{"compound": "OsPt3Si4", "space_group": "Pm", "method": "r²SCAN", "unit-cell volume (Z = 1) [Å³]": 118.4}
{"compound": "CCsO4Pb", "space_group": "P-6, No. 174", "method": "r²SCAN", "unit cell volume [Å³]": 240.7, "number of atoms in the cell": 14, "volume per atom [Å³]": 17.19}